Calculated properties

ThTe3 in P21/m, at 300 K / r²SCAN+rVV10 / lattice contribution to the thermal conductivity along a within one grain of size 100 nm: 1.7 W m⁻¹ K⁻¹ / lattice contribution to the thermal conductivity along b within one grain of size 100 nm: 1.9 W m⁻¹ K⁻¹ / κ$_{L}$ ∥ c (within one 100 nm grain): 0.31 W m⁻¹ K⁻¹
Ba3AlO5 in I4/mcm, (001) surface, ending in half a plane of Ba2O over 2 O / r2SCAN meta-GGA / surface energy σ: 1.09 J/m2
Cu4Zn3 in R-3 / r2SCAN meta-GGA / d$_{NN}$(Cu–Cu): 2.51 Å / first-neighbor distance r(Cu–Zn): 2.51 Å
ordered Ga$_{0.875}$Al$_{0.125}$As in F-43m, No. 216, start: r²SCAN / GW (G₀W₀@r²SCAN) / calculated bandgap: 1.55 eV